Simulation summary

At the r2SCAN+rVV10 level, In4Sn3O12(001)/CsN3(110) shows a work of separation of 0.88 J/m², a shortest distance across of 2.22 Å and an interface dipole of 3.44 eV.

At the r2SCAN+rVV10 level, BaCu2S2(100)/MgGeP2(110) shows a work of separation of 1.42 J/m², a shortest distance across of 2.21 Å and an interface dipole of 0.23 eV.

According to r2SCAN+rVV10, Fd-3m Ge(111) on F-43m BAs(111)B has a work of separation of 1.72 J/m², a shortest distance across of 2.04 Å and an interface dipole of 0.395 eV.

At the r2SCAN+rVV10 level, ZnAl2O4(001) covered by Rh(001) (remark: this method failed a lab check: a work of adhesion's change between two substrates) shows a work of separation of 1.46 J/m², a work of adhesion (at most twice the metal's surface energy) of 1.46 J/m² and a contact angle of 122 degrees.

At the r2SCAN+rVV10 level, NiSi2(111)/BAs(110) (remark: this method failed a lab check: work of separation) shows a work of separation of 1.69 J/m².

According to r2SCAN+rVV10, Ni3B(011)/Ba3SiO5(112) (remark: this method failed a lab check: work of separation) has a work of separation of 0.93 J/m².

At the r2SCAN+rVV10 level, CaHBr(001)/Bi2Ti4O11(100) shows a work of separation of 0.134 J/m², a shortest distance across of 3.40 Å and an interface dipole of -0.191 eV.

According to r2SCAN+rVV10, La2BiO2(101)/TaIr3(100) has a work of separation of 2.65 J/m², a shortest distance across of 1.99 Å and a contact potential of -1.87 eV.